We ran r²SCAN on BiCuMg30O32 (space group P4/mmm) and found that its O 2p electron count per atom (filled states) is 5.5 and its band center ε_2p − E_VBM of occupied O states is -5.41 eV.